Calculated properties

We ran SevenNet-l3i5 (machine-learned potential) on Au4Ag3 intermetallic (Immm, orthorhombic) and found that its conventional cell volume is 253.0 Å³ and its number of formula units Z is 2.
We ran rVV10 on CdI2-type HfS2 and found that its conventional cell volume is 68.00 Å³, its number of atoms in the cell is 3 and its volume per atom is 22.67 Å³.
When Na2MgP (P4/nmm) is calculated with DFT-PBEsol, the conventional cell volume (Z = 2) is 199.4 Å³.
When BaZnOSe (P3m1) is calculated with DFT-r2SCAN, the conventional cell volume is 91.80 Å³, the number of atoms in the cell is 4 and the volume per atom is 22.95 Å³.
We ran r2SCAN+rVV10 on barium tin oxide (Ba3SnO) (Imma, orthorhombic) and found that its conventional cell volume (Z = 4) is 642.6 Å³ and its volume per atom is 32.13 Å³.
When hafnium zirconium titanium oxide (Hf2ZrTiO8) (Amm2, orthorhombic) is calculated with DFT-PBEsol, the conventional cell volume (24 atoms) is 256.8 Å³.
When TiV2Ga4 intermetallic (I4/mmm, tetragonal) is calculated with DFT-r2SCAN, the conventional cell volume (14 atoms) is 205.2 Å³ and the volume per atom is 14.66 Å³.
When rubidium molybdenum oxide (Rb2Mo3O10) (C2/c, monoclinic) is calculated with DFT-r2SCAN, the conventional cell volume is 1059 Å³ and the number of atoms in the cell is 60.
We ran r2SCAN+rVV10 on GeIrSe (Pca2_1, orthorhombic) and found that its conventional cell volume (Z = 4) is 214.6 Å³ and its volume per atom is 17.88 Å³.
We ran DFT-PBE on ScAlO3 (R3c) and found that its conventional cell volume (hexagonal axes) is 301.5 Å³ and its number of formula units Z is 6.
We ran DFT-PBEsol on titanite (TiCaSiO5) (C2/c, monoclinic) and found that its conventional cell volume (32 atoms) is 369.1 Å³.
We ran DFT-r2SCAN on potassium barium cobalt nitride (KBa2CoN3) (P2_1/m, monoclinic) and found that its conventional cell volume (Z = 2) is 308.1 Å³.
When GaInAsN (R3m) is calculated with DFT-PBE, the conventional cell volume (hexagonal axes) is 237.5 Å³ and the number of atoms in the cell is 12.
When In2Al3P4Sb (P1, triclinic) is calculated with DFT-HSE06, the conventional cell volume (10 atoms) is 239.8 Å³.
We ran DFT-PBEsol on Pd3Cu5 intermetallic (Cmmm, orthorhombic) and found that its conventional cell volume (16 atoms) is 202.5 Å³ and its volume per atom is 12.66 Å³.
When C18H16S2 (P2_1/c, monoclinic) is calculated with r2SCAN+D3(BJ), the conventional cell volume (Z = 2) is 703.7 Å³.
When tantalum silicide (TaSi) (Cmcm, orthorhombic) is calculated with DFT-r2SCAN, the conventional cell volume is 121.0 Å³ and the number of atoms in the cell is 8.
We ran DFT-PBEsol on Ga2AlBP4 (Pm) and found that its conventional cell volume is 142.5 Å³ and its number of formula units Z is 1.
We ran DFT-r2SCAN on scandium hafnium titanium nitride (Sc4HfTiN6) (C2/m, monoclinic) and found that its conventional cell volume (24 atoms) is 264.7 Å³.
When IrNiCuAl3 intermetallic (Cmcm, orthorhombic) is calculated with PET-OMat-S (machine-learned potential), the conventional cell volume (Z = 4) is 322.5 Å³.
When AgInPCl (P-6m2) is calculated with SevenNet-l3i5 (machine-learned potential) (remark: doubtful: it relaxed to a cell whose proportions differ from the given one's by over 8%), the conventional cell volume is 114.1 Å³ and the number of atoms in the cell is 4.
When Mg2GePbP4 (I-4, tetragonal) is calculated with MACE-MPA-0 (machine-learned potential), the conventional cell volume is 395.7 Å³ and the number of atoms in the cell is 16.
When EuRuIrP2 (P3221) is calculated with PBE+U, the conventional cell volume is 275.9 Å³ and the number of atoms in the cell is 15.
When cubic KBH4 (F-43m, cubic) is calculated with PET-MAD-S 1.6 (machine-learned potential), the conventional cell volume is 288.3 Å³ and the number of formula units Z is 4.